| compound | symmetry | theory | energy above hull [meV/atom] | cohesive energy [eV/atom] | states at Fermi level [per eV per atom] | unenhanced Sommerfeld coefficient [mJ/(mol K²)] | density [g/cm³] | formation energy with spin-orbit coupling [eV/atom] |
|---|---|---|---|---|---|---|---|---|
| CrTeSe | P2<sub>1</sub>/m | r²SCAN+rVV10 | 68 | 3.51 | 0.42 | 2.97 | 6.17 | -0.525 |